DFT results

compound, symmetry, case, theory, remark, electron band mass [m0]
KCuSe, "P4/nmm, No. 129", -, MS2, -, 0.15
La3TaS7, Cmcm, -, DFT (PBEsol), -, 0.38
RaIrF6, R-3, -, DFT (r2SCAN), -, 43.00
Li5BiSi2O8, "C2, No. 5", -, DFT (r2SCAN), -, 1.10
KCmS4, "P4/nbm, No. 125", -, DFT (r2SCAN), -, 0.79
RbHBrCl, Cm, -, r²SCAN+rVV10, -, 0.45
La5Nb2O12, C2/m, -, DFT (r2SCAN), -, 15.00
Ba2Al2O5, "P4/mmm, No. 123", -, TM, -, 0.67
CSe2, "P42/mnm, No. 136", sheared by +2.25% between the [110] and [001] axes, r²SCAN+D3(BJ), -, 1.13
Au3AsS4, "Pmn21, No. 31", -, PBEsol+D3(BJ), doubtful: the gap is so narrow that the bands may be inverted, 0.92
RbNaLiAs, "R3m, No. 160", -, r²SCAN+rVV10, -, 0.15
Ba5NbN5, "Pbcm, No. 57", -, DFT (r2SCAN), -, 0.53